Calculated properties

r2SCAN+rVV10 predicts that Rb2UPu2Se6 (rubidium uranium plutonium selenide) [C2/m] has an electron mass (along b) of 4.0 m_e and an electron mass (along a) of 7.3 m_e.
r2SCAN+rVV10 predicts that C11H16N2O3 [P-1] has an electron mass (at 10° from [10−1]) of 5.8 m_e and an electron mass (at 22° from [1−10]) of 14 m_e.
r2SCAN gives YAuSe2 [Ima2] an electron mass (along a) of 0.18 m_e, an electron mass (along b) of 0.23 m_e and an electron mass (along c) of 1.2 m_e.
r2SCAN gives SmGdO2S [P3m1] an electron mass (in the ab plane) of 0.78 m_e and an electron mass (along c) of 1.0 m_e.
r2SCAN+rVV10 gives C4H4N2O10V4Zn [Cmcm] an electron mass (along b) of 2.4 m_e and an electron mass (along c) of 4.0 m_e.
r2SCAN predicts that GaPO3S [P1] has an electron mass (at 20° from the normal to the ab plane) of 0.46 m_e, an electron mass (along a) of 0.49 m_e and an electron mass (at 19° from [01−1]) of 0.63 m_e.
r2SCAN+rVV10 gives Cs2NbCl2F4 [C2/m] an electron mass (at 4° from a) of 6.5 m_e and an electron mass (along b) of 24 m_e.
r2SCAN+U predicts that MnOF [Imma] has an electron mass (along a) of 0.31 m_e and an electron mass (along c) of 12 m_e.